[r2SCAN meta-GGA] AlSi6P [R3m, no. 160]: unit cell volume (hexagonal axes) = 489.6 Å³, number of atoms in the cell = 24, volume per atom = 20.40 Å³
[r2SCAN meta-GGA] Mn2Au3 [P4_132, no. 213]: unit cell volume = 329.2 Å³, number of formula units Z = 4
[r2SCAN meta-GGA] Fe2Co5 [C2/m, no. 12]: unit cell volume = 157.1 Å³, number of atoms in the cell = 14, volume per atom = 11.22 Å³
[GFN1-xTB (tight binding)] Sn3Si5 [Pm]: unit cell volume (8 atoms) = 204.5 Å³
[DFT (PBEsol)] TiW2MoSi8 [Cmmm]: unit cell volume = 322.4 Å³, number of atoms in the cell = 24
[DFT (PBEsol)] MoPt2Si3 [Pmc2_1, no. 26]: unit cell volume (12 atoms) = 174.9 Å³
[r2SCAN meta-GGA] BaCaTi2O6 [Fm-3m, no. 225]: unit cell volume = 484.8 Å³, number of formula units Z = 4, volume per atom = 12.12 Å³
[HSE06 hybrid DFT] kesterite Ag2ZnGeS4 [I-4, no. 82]: unit cell volume (Z = 2) = 348.6 Å³
[r²SCAN+rVV10] In2HfF6 [P-3m1, no. 164]: unit cell volume (Z = 1) = 155.8 Å³, volume per atom = 17.31 Å³
[r²SCAN+U] CsLiPuBr5 [C2/c, no. 15]: unit cell volume (Z = 4) = 1252 Å³
[r²SCAN+rVV10] In2AlP3 [I-4m2]: unit cell volume = 283.7 Å³, number of formula units Z = 2
[HSE06 hybrid DFT] Al3N2As [I-4m2]: unit cell volume = 163.3 Å³, number of atoms in the cell = 12